DFT results

| Crystal | Theory | ⟨mh*⟩ [m_0] | Conduction-band density of states effective mass [m_0] | Electron effective mass in the lightest direction [m_0] | Electron effective mass in the heaviest direction [m_0] | Interband spacing to the next-higher band at the electron band edge [eV] | Hole density-of-states effective mass [m_0] |
|---|---|---|---|---|---|---|---|
| vacancy-ordered double perovskite potassium hexabromopalladate(IV) | a calculation of effective masses (r2SCAN on HSE06+D3's structure, without spin-orbit coupling) | 1.28 | 0.83 | 0.42 | 0.42 | 1.33 | 5.26 |